Simulation summary

Calculations on tetragonal GaPtHf4 (I422, No. 97) with DFT-HSE06 yield a calculated VBM–CBM gap of 0.00 eV.
Calculations on monoclinic Ba3La2C5O15F2 (C2/m, No. 12) with DFT-r2SCAN yield an electron effective mass me* along the b direction of 30 m_0.
With Boltzmann transport at a constant relaxation time (r2SCAN's bands fitted to HSE06's, with spin-orbit coupling), we obtain for rhombohedral BiGeTe3 (R-3, No. 148) (temperature: 900, bands: hse06) an undoped Seebeck coefficient at 900 K of -68 uV/K.
Calculations on holes in In4GeSb2Te (I-42m) with HSE06 + SOC yield a 900 K Seebeck coefficient when doped to 1e+18 carriers per cubic centimeter of -75 uV/K, a 900 K Seebeck coefficient when doped to 1e+19 carriers per cubic centimeter of 274 uV/K, a 900 K Seebeck coefficient when doped to 1e+20 carriers per cubic centimeter of 198 uV/K and a 900 K Seebeck coefficient when doped to 1e+21 carriers per cubic centimeter of 82 uV/K.